Calculated properties

Q: What does r2SCAN+U give for O18 Sr6 Tc2 Ti3 Zr1 [I4, tetragonal]?
A: The conventional cell volume (60 atoms) is 744.0 Å³.